Computed values

Q: What does r²SCAN give for Sn2Ni2Ba2N (C2/m)?
A: The states at the Fermi level per eV per atom of its element (Ba 5d) is 0.34, the states at the Fermi level per eV per atom of its element (Ni 3d) is 0.47, the states at the Fermi level per eV per atom of its element (Sn 5s) is 0.023, the states at the Fermi level per eV per atom of its element (Sn 5p) is 0.43 and the states at the Fermi level per eV per atom of its element (N 2p) is 0.28.